Computed values

## Sr2Zn4AlGaGe2 [Amm2]
PET-OMAD-S (machine-learned potential) results
lowest zone-center optical phonon frequency (negative if imaginary): 58.37 cm-1

## L12 PtFe₃ [Pm3̄m, No. 221]
DFT-PBEsol results
lowest zone-center optical phonon frequency (negative if imaginary): 142.2 cm-1